Computed values

Formula & Symmetry & Case & Method & Result \\
\hline
α-HgI2 & P42/nmc & - & r2SCAN+rVV10 shifted to the HSE06 gap & calculated onset above band gap 0.04 eV; onset of direct absorption at 10 per μm 2.98 eV; direct absorption at 589 nm 1.1 per μm; efficiency of an ideal solar cell 0.5 μm thick by direct absorption 19.5 % \\
CsAg$_{4}$Mn$_{3}$Cl$_{12}$ & R32, No. 155 & - & r2SCAN+U+rVV10 & magnetisation 0.31 T; spin polarisation at Fermi level 100 % \\
ordered Ba$_{1.5}$Sr$_{1.5}$SbN & P6$_{3}$/mmc, No. 194 & substitutional O impurity at the Sb site, Wyckoff position 2a (0, 0, 0) & hybrid DFT (HSE06) & transition level above valence band (+1/0) 0.85 eV; transition level below conduction band (+1/0) 0.50 eV \\
K$_{2}$Cu$_{2}$PdBr$_{6}$ & C2/m, No. 12 & - & r2SCAN+rVV10 shifted to the HSE06 gap & calculated onset above band gap 0.18 eV; onset of direct absorption at 10 per μm 2.06 eV; efficiency of an ideal solar cell 0.5 μm thick by direct absorption 22.9 % \\
TaNiIr & C2/m, No. 12 & - & DFT (r2SCAN) & permittivity at 633 nm (ε1) 5.8; permittivity at 633 nm (ε2) 24 \\
Y6As5P & C2/m & - & DFT (r2SCAN) & mean Bader basin volume (Y) 15.5 Å³; mean Bader basin volume (As) 33.6 Å³; mean Bader basin volume (P) 32.1 Å³ \\
anhydrite II (CaSO$_{4}$) & - & interstitial O, under the most favorable growth conditions for the defect & r2SCAN with HSE06 band edges & formation energy with Fermi level at valence band top (charge +1) 2.21 eV; formation energy with Fermi level at valence band top (charge 0) 3.68 eV; formation energy with Fermi level at valence band top (charge -1) 6.96 eV; formation energy with Fermi level at valence band top (charge -2) 11.47 eV \\
Sr$_{2}$ZnWO$_{6}$ & P2$_{1}$/c, No. 14 & - & DFT (r2SCAN) & elastic constant (C44) 77.5 GPa; elastic constant (C55) 82.1 GPa; elastic constant (C66) 39.6 GPa; elastic constant (C15) -3.4 GPa; elastic constant (C25) -0.1 GPa; elastic constant (C35) 1.7 GPa \\
Fm-3m ZrC(100) on P21/c La2SiO5(10-1) & - & - & r2SCAN+rVV10 & shortest distance across 2.17 Å; interface dipole 0.739 eV \\
GeO$_{2}$ & Ama2, No. 40 & temp. 600 K & DFT (r2SCAN) & isochoric heat capacity 2.26 MJ/(m³ K) \\
BaGa2TeO6 & C2/c & - & r2SCAN shifted to the HSE06 gap & refractive index at 589 nm (along b) 1.86; refractive index at 589 nm (at 20° from a) 1.90; refractive index at 589 nm (at 37° from c) 1.98 \\
stumpflite (PtSb) & - & - & DFT (r2SCAN) & interband ε2 (0.5 eV) 47; interband ε2 (0.75 eV) 47; interband ε2 (1 eV) 49; interband ε2 (1.25 eV) 37; interband ε2 (1.5 eV) 32; interband ε2 (2 eV) 17 \\